Computed values

platinum dioxide (space group C2/m, #12); r2SCAN; unit cell volume 491.0 Å³; number of atoms in the cell 42; volume per atom 11.69 Å³
CdSn3Se2Te2 (space group R3m); r2SCAN; conventional cell volume (hexagonal axes, Z = 3) 690.1 Å³
Hf3TiAl8 (space group R3m); r2SCAN; conventional cell volume (hexagonal axes) 604.8 Å³; number of atoms in the cell 36
gallium arsenide; SevenNet-0 (machine-learned potential); cell volume V (Z = 4) 190.2 Å³
InV4Te8 (space group F-43m, #216); r²SCAN+rVV10; unit-cell volume (Z = 4) 1422 Å³
YbAgGe (space group P-62m); LDA; unit-cell volume (9 atoms) 171.0 Å³
Sr2VAlO5 (space group Ima2, #46); PBE+U; cell volume 488.9 Å³; number of formula units Z 4
BaLaPt2 (space group P2_1/m, #11); r2SCAN; volume of the conventional unit cell (8 atoms) 220.2 Å³; volume per atom 27.52 Å³
Zr2GeTe2 (space group P-3c1, #165); r²SCAN+D4; volume of the unit cell 1917 Å³; number of atoms in the cell 70
Pd9Sn2Pb (space group P-3m1, #164); AM05; unit cell volume 191.4 Å³; number of atoms in the cell 12
SrAgIn (space group Imm2, #44); SevenNet-0 (machine-learned potential); unit cell volume (12 atoms) 340.2 Å³; volume per atom 28.35 Å³
ScO2 (space group C2/m); PET-OMAD-S (machine-learned potential); cell volume V (12 atoms) 124.9 Å³
MnCoIrSn (space group Pmmm, #47); PBEsol; unit cell volume (4 atoms) 56.79 Å³; volume per atom 14.20 Å³
ordered GeS0.5Se0.5 (space group Pmn2_1, #31); rev-vdW-DF2; cell volume 178.1 Å³; number of atoms in the cell 8
Co (space group Fm-3m); PBEsol; volume of the unit cell 41.64 Å³; number of atoms in the cell 4; volume per atom 10.41 Å³
CoNi (space group Pmma, #51); r2SCAN; volume of the unit cell (Z = 2) 42.52 Å³
KRbPd3Te4 (space group Fdd2, #43); r2SCAN; unit-cell volume 2254 Å³; number of atoms in the cell 72
InGa3Sb4Se4Te8 (space group Pm); rev-vdW-DF2; conventional cell volume 576.7 Å³; number of formula units Z 1; volume per atom 28.84 Å³
CrTi5ZrN7 (space group R3m); PET-OMat-S (machine-learned potential); unit-cell volume (hexagonal axes) 413.2 Å³; number of formula units Z 3; volume per atom 9.839 Å³
rhodium ditelluride (space group C2/m, #12); PBE+D3(BJ); conventional cell volume 139.5 Å³; number of atoms in the cell 6
V2WOs2Si (space group P4/mmm, #123); PBEsol; unit cell volume 80.04 Å³; number of formula units Z 1
Pd6InSb (space group P-6m2, #187); PBEsol; volume of the conventional unit cell (8 atoms) 125.6 Å³; volume per atom 15.70 Å³
InNbMoO7 (space group P2_1/m, #11); r²SCAN+rVV10; cell volume (Z = 2) 260.4 Å³; volume per atom 13.02 Å³
ferroelectric lithium niobate (space group R3c, #161); r²SCAN+D4; unit-cell volume (hexagonal axes) 314.7 Å³; number of atoms in the cell 30